{"compound": "a-Zr-Ti-O (cation ratio Zr:Ti = 90:10)", "method": "r2SCAN+rVV10", "remark": "a learned potential made the glass", "mass density [g cm⁻³]": 5.432, "modulus of elasticity in tension [GPa]": 146.402, "mean cationic coordination number ⟨CN⟩": 6.580, "bond length averaged over all bonds [Å]": 2.124, "energy of formation ΔEf [eV atom⁻¹]": -3.631}
{"compound": "CuWO4", "space_group": "Cmmm, No. 65", "observed": "CuWO4 (P-1): density 7.5 g/cm³ (298 K)", "method": "r2SCAN+U", "ρ [g cm⁻³]": 7.50, "energy relative to competing phases [meV per atom]": 90}
{"compound": "Cs2RbLaF6", "space_group": "Fm-3m, No. 225", "method": "DFT-HSE06", "ρ [g cm⁻³]": 3.988, "avg. NN distance rNN [Å]": 2.597, "cell parameter a [Å]": 10.02, "mean La-site bond distance (CN = 6) [Å]": 2.311}
{"compound": "CuGaSi2N4", "space_group": "Pc, No. 7", "method": "r2SCAN+rVV10", "ρ [g cm⁻³]": 5.07, "energy relative to competing phases [meV per atom]": 80, "cohesion energy [eV atom⁻¹]": 5.38}